Simulation summary

- orthorhombic CoSbP (Pbca): r²SCAN electron density-of-states effective mass 1.5 m_0, CB effective density of states at 300 K 4.4e+19 per cm³, ΔE to next CB 0.00 eV, hole effective mass mp* 0.44 m_0, DOS effective mass m*_DOS (holes) 1.1 m_0, effective density of states at the valence band edge at 300 K 3.1e+19 per cm³